Simulation summary

1. Cu2MnCl4 (space group #82): sX-LDA net spin moment 0.71 μB/atom
2. Tl2CaSe2 (space group #166): rev-vdW-DF2 net spin moment 0.00 μB/atom
3. cristobalite-type BPO4: r²SCAN+rVV10 net spin moment 0.00 μB/atom
4. Al4SnSb2Te (space group #121): r²SCAN+rVV10 net spin moment 0.00 μB/atom
5. Ac2Be2O5 (space group #15): HSE06 net spin moment 0.00 μB/atom
6. MoFe2Ge3 (space group #26): r2SCAN net spin moment 0.72 μB/atom
7. Ag2CuHgF6 (space group P21/c): r²SCAN+U net spin moment 0.10 μB/atom
8. TiHf2VO8 (space group #21): PBEsol net spin moment 0.08 μB/atom
9. HfTi2SnO7 (space group #8): r2SCAN net spin moment 0.00 μB/atom
10. Zn2FeWO6 (space group #14): r²SCAN+U net spin moment 0.00 μB/atom
11. HfTi4In5 (space group #123): r2SCAN net spin moment 0.00 μB/atom
12. GdCoGa5 (space group P4/mmm): r2SCAN net spin moment 0.00 μB/atom
13. CoSbS3 (space group #62): r2SCAN net spin moment 0.00 μB/atom
14. beta-pyrochlore CsOs2O6: revPBE+D3 net spin moment 0.00 μB/atom
15. CuNi5S8 (space group #216): r2SCAN net spin moment 0.08 μB/atom
16. V5S8 (space group #12): r2SCAN net spin moment 0.00 μB/atom
17. Ta3NbFe4Co4Ga4 (space group #215), at a pressure of 6 GPa: r²SCAN-L net spin moment 0.25 μB/atom
18. NbPd5As (space group P4/mmm): r2SCAN net spin moment 0.07 μB/atom
19. MgNi3 (space group #194), (0001) slab, slab thickness = 6.2 Å: HSE06 (remark: doubtful) net spin moment 0.59 μB/atom
20. LiAu (space group #216): HSE06 net spin moment 0.00 μB/atom
21. Mo3VS8 (space group #187), biaxial ε∥ = +0.75%, (0001) plane: PBEsol net spin moment 0.06 μB/atom
22. Pd8Te (space group #139): r2SCAN net spin moment 0.00 μB/atom
23. HfZrVS6 (space group #146): MGGAC net spin moment 0.11 μB/atom
24. Cs2PtNpO6 (space group #139): r2SCAN net spin moment 0.00 μB/atom
25. CuZnGaSi3S3 (space group #12): r²SCAN+rVV10 net spin moment 0.00 μB/atom
26. Li2FeO3 (space group C2/m): r²SCAN+U net spin moment 0.00 μB/atom
27. Co2Ni5Pd (space group #71): r2SCAN net spin moment 0.96 μB/atom
28. Y2AlIrW2O12 (space group #4): r2SCAN net spin moment 0.00 μB/atom
29. SiSe (space group #36): r²SCAN+D4 net spin moment 0.00 μB/atom
30. CaNiSnN2 (space group #6): r2SCAN (remark: the magnetic order is undecided) net spin moment 0.13 μB/atom
31. La4In3 (space group #148): PBEsol net spin moment 0.00 μB/atom
32. ZnBeO2 (space group #122): HSEsol net spin moment 0.00 μB/atom